## Ca<sub>3</sub>As<sub>2</sub>P (No. 189), hole transport
HSE06 + SOC results
thermopower at 300 K for a doping level of 1e+18 cm⁻³: 397 μV K⁻¹
thermopower at 300 K for a doping level of 1e+19 cm⁻³: 208 μV K⁻¹
thermopower at 300 K for a doping level of 1e+20 cm⁻³: 80 μV K⁻¹
thermopower at 300 K for a doping level of 1e+21 cm⁻³: 28 μV K⁻¹

## HfCuKS<sub>3</sub> (No. 63), hole transport
HSE06 + SOC results
thermopower at 300 K for a doping level of 1e+18 cm⁻³: 515 μV K⁻¹
thermopower at 300 K for a doping level of 1e+19 cm⁻³: 319 μV K⁻¹
thermopower at 300 K for a doping level of 1e+20 cm⁻³: 136 μV K⁻¹
thermopower at 300 K for a doping level of 1e+21 cm⁻³: 35 μV K⁻¹

## HfBa<sub>2</sub>O<sub>4</sub> (No. 55), hole transport
HSE06 + SOC results
thermopower at 300 K for a doping level of 1e+18 cm⁻³: 686 μV K⁻¹
thermopower at 300 K for a doping level of 1e+19 cm⁻³: 489 μV K⁻¹
thermopower at 300 K for a doping level of 1e+20 cm⁻³: 300 μV K⁻¹
thermopower at 300 K for a doping level of 1e+21 cm⁻³: 138 μV K⁻¹

## stannite-type silver zinc tin sulfide, hole transport
r²SCAN + SOC results
remark: The undoped crystal's own electrons and holes change the coefficient by 10 μV/K or more up to 10¹⁸ per cm³ at 600 K and up to 10¹⁹ at 900 K, and the second set's often at heavier doping and lower temperature too. Those values, of which some even have their sign reversed, hang on the gap, and on giving electrons and holes the same relaxation time. r2SCAN usually makes a gap too narrow. HSE06 gives these bands a gap of 1.34 eV
thermopower at 300 K for a doping level of 1e+18 cm⁻³: 566 μV K⁻¹
thermopower at 300 K for a doping level of 1e+19 cm⁻³: 370 μV K⁻¹
thermopower at 300 K for a doping level of 1e+20 cm⁻³: 189 μV K⁻¹
thermopower at 300 K for a doping level of 1e+21 cm⁻³: 68 μV K⁻¹

## WZnCa<sub>2</sub>N<sub>4</sub> (No. 31), conduction-band electrons
HSE06 + SOC results
thermopower at 300 K for a doping level of 1e+18 cm⁻³: -610 μV K⁻¹
thermopower at 300 K for a doping level of 1e+19 cm⁻³: -412 μV K⁻¹
thermopower at 300 K for a doping level of 1e+20 cm⁻³: -215 μV K⁻¹
thermopower at 300 K for a doping level of 1e+21 cm⁻³: -48 μV K⁻¹

## CuBO2 (I-42d), holes
r²SCAN + SOC results
remark: The undoped crystal's own electrons and holes change the coefficient by 10 μV/K or more up to 10¹⁹ per cm³ at 900 K, and the second set's often at heavier doping and lower temperature too. Those values, of which some even have their sign reversed, hang on the gap, and on giving electrons and holes the same relaxation time. r2SCAN usually makes a gap too narrow. HSE06 gives these bands a gap of 2.85 eV; The holes are so heavy that they may hop rather than move in bands, which the calculation assumes
thermopower at 300 K for a doping level of 1e+18 cm⁻³: 831 μV K⁻¹
thermopower at 300 K for a doping level of 1e+19 cm⁻³: 633 μV K⁻¹
thermopower at 300 K for a doping level of 1e+20 cm⁻³: 436 μV K⁻¹
thermopower at 300 K for a doping level of 1e+21 cm⁻³: 244 μV K⁻¹

## Ru<sub>5</sub>Ta<sub>3</sub>B<sub>2</sub> (No. 127), hole transport
HSE06 + SOC results
thermopower at 300 K for a doping level of 1e+18 cm⁻³: -6 μV K⁻¹
thermopower at 300 K for a doping level of 1e+19 cm⁻³: -6 μV K⁻¹
thermopower at 300 K for a doping level of 1e+20 cm⁻³: -6 μV K⁻¹
thermopower at 300 K for a doping level of 1e+21 cm⁻³: -7 μV K⁻¹

## Sn<sub>3</sub>PbTe<sub>4</sub> (No. 65), conduction-band electrons
HSE06 + SOC results
thermopower at 300 K for a doping level of 1e+18 cm⁻³: -47 μV K⁻¹
thermopower at 300 K for a doping level of 1e+19 cm⁻³: -98 μV K⁻¹
thermopower at 300 K for a doping level of 1e+20 cm⁻³: -70 μV K⁻¹

## InHg<sub>2</sub>AgTe<sub>4</sub> (No. 121), conduction-band electrons
HSE06 + SOC results
thermopower at 300 K for a doping level of 1e+18 cm⁻³: -104 μV K⁻¹
thermopower at 300 K for a doping level of 1e+19 cm⁻³: -38 μV K⁻¹

## calcium thiosilicate (Ca<sub>2</sub>SiS<sub>4</sub>) (No. 62), conduction-band electrons
r²SCAN + SOC results
thermopower at 300 K for a doping level of 1e+18 cm⁻³: -575 μV K⁻¹
thermopower at 300 K for a doping level of 1e+19 cm⁻³: -377 μV K⁻¹
thermopower at 300 K for a doping level of 1e+20 cm⁻³: -183 μV K⁻¹
thermopower at 300 K for a doping level of 1e+21 cm⁻³: -37 μV K⁻¹

## Y<sub>7</sub>LuO<sub>12</sub> (No. 24), hole transport
r²SCAN + SOC results
remark: The holes are so heavy that they may hop rather than move in bands, which the calculation assumes
thermopower at 300 K for a doping level of 1e+18 cm⁻³: 700 μV K⁻¹
thermopower at 300 K for a doping level of 1e+19 cm⁻³: 502 μV K⁻¹
thermopower at 300 K for a doping level of 1e+20 cm⁻³: 303 μV K⁻¹
thermopower at 300 K for a doping level of 1e+21 cm⁻³: 106 μV K⁻¹

## NaCsTe (No. 129), hole transport
HSE06 + SOC results
thermopower at 300 K for a doping level of 1e+18 cm⁻³: 486 μV K⁻¹
thermopower at 300 K for a doping level of 1e+19 cm⁻³: 291 μV K⁻¹
thermopower at 300 K for a doping level of 1e+20 cm⁻³: 116 μV K⁻¹
thermopower at 300 K for a doping level of 1e+21 cm⁻³: 40 μV K⁻¹